r2SCAN run on U5Ge4 (P63/mcm, #193) finished: magnetic moment = 1.66 Bohr magnetons per atom
r²SCANh, of the electrons alone, at long wavelengths run on CsAg(NO3)2 (C2/m, #12) finished: birefringence Δn = 0.117, refractive index = 1.584
r2SCAN run on HfPtGa2 (Cmcm) finished: elastic constant C11 = 249 GPa, elastic constant C12 = 117 GPa, elastic constant C13 = 144 GPa, elastic constant C22 = 289 GPa, elastic constant C23 = 104 GPa, elastic constant C33 = 199 GPa
vdW-DF3-opt2 run on Zr2AuZn (I4/mmm) finished: DOS near EF (about ±0.4 eV) = 0.970 states/eV per atom
HSE06 with spin–orbit coupling run on interface of In0.125Al0.875As0.75P0.25 with In0.3125Al0.5625Ga0.125As, coherently strained to (001)-oriented GaAs finished: conduction band offset Ec(In0.3125Al0.5625Ga0.125As) − Ec(In0.125Al0.875As0.75P0.25) = 0.121 eV, valence band offset Ev(In0.125Al0.875As0.75P0.25) − Ev(In0.3125Al0.5625Ga0.125As) = -0.361 eV, calculated band gap Eg of In0.125Al0.875As0.75P0.25 = 1.963 eV, calculated band gap Eg of In0.3125Al0.5625Ga0.125As = 1.723 eV
r2SCAN run on Ba2Ni5Ge4 (C2/m, #12) finished: germanium 4p occupation number per atom = 3.4, germanium 4p band centre (filled states only, Fermi level at zero) = -3.10 eV
r2SCAN run on CaEuAu2In4 (Amm2, #38) finished: indium 5s occupation number per atom = 1.2, indium 5s band centre (filled states only, Fermi level at zero) = -5.76 eV, indium 5p occupation number per atom = 2.3, indium 5p band centre (filled states only, Fermi level at zero) = -2.85 eV
r²SCAN with spin–orbit coupling run on Na2MgGeO4 (Pc, #7), electron carriers finished: Seebeck coefficient at 900 K and a carrier concentration of 1e+18 cm⁻³ = -524 μV/K, Seebeck coefficient at 900 K and a carrier concentration of 1e+19 cm⁻³ = -327 μV/K, Seebeck coefficient at 900 K and a carrier concentration of 1e+20 cm⁻³ = -147 μV/K
HSE06 with spin–orbit coupling run on BaAl2P2 (P21/c) finished: intrinsic carrier density at 900 K = 1.6e+16 cm⁻³
r2SCAN run on HoNi2B2 (C2/c, #15) finished: elastic constant C11 = 326 GPa, elastic constant C12 = 124 GPa, elastic constant C13 = 97.9 GPa, elastic constant C22 = 214 GPa, elastic constant C23 = 160 GPa, elastic constant C33 = 301 GPa
r2SCAN run on anatase TiO2 (I41/amd), N on O's site next to Y on Ti's site (remark: N_O–Y_Ti(+4) has rearranged away from the named sites; N_O–Y_Ti(+4) may not be converged; the host may rearrange around N_O–Y_Ti(+4)) finished: (4+/+) defect level above the top of the valence band = 1.26 eV
r²SCAN with HSE06 band edges run on Ca2ZnN2 (I4/mmm, #139), Mn-for-Zn substitution (remark: further charges may be stable) finished: zero-phonon line energy E_ZPL for capture of an electron by the defect with charge +1 = 1.22 eV